DFT results

Formula & Symmetry & Case & Method & Result \\
\hline
tetragonal Pd$_5$Zn$_4$Al & No. 123 & - & r²SCAN & a 3.100 Å; lattice constant c 14.54 Å; ρ$_{calc}$ 9.751 g/cc; average nearest-neighbor distance 2.619 Å; smallest interatomic separation 2.614 Å \\
monoclinic Ag$_2$CdGeTeSe$_3$ & No. 8 & holes & HSE06 with spin–orbit coupling & thermopower at 900 K for a doping level of 1e+18 cm⁻³ 175 uV/K; thermopower at 900 K for a doping level of 1e+19 cm⁻³ 464 uV/K; thermopower at 900 K for a doping level of 1e+20 cm⁻³ 287 uV/K; thermopower at 900 K for a doping level of 1e+21 cm⁻³ 128 uV/K \\